First-principles data

DFT (r2SCAN) gives MnPt5Zn6 (space group Cmmm, no. 65) an elastic constant C11 of 249 GPa, an elastic constant C12 of 136 GPa, an elastic constant C13 of 151 GPa, an elastic constant C22 of 244 GPa, an elastic constant C23 of 143 GPa and an elastic constant C33 of 211 GPa.
rev-vdW-DF2 gives the (001) Sr2Ag surface (space group C2/m, no. 12) (15.0 Å thick film) a density of electronic states g(E) within roughly 0.2 eV on either side of the Fermi level of 0.751 states/eV per atom.
DFT-PBEsol gives NbMoSi2 (space group P3m1, no. 156) a lowest optical phonon frequency at Γ (imaginary shown as negative) of 107.4 cm⁻¹.
phonons alone in PBEsol, with the spins held in order, at 300 K gives MnCoAl2 (space group I4/mmm, no. 139) an intrinsic (phonon-limited) resistivity ρ at 300 K of 34.95 μΩ cm and an electronic mean free path ℓ (300 K, phonon scattering only) of 5.1 nm.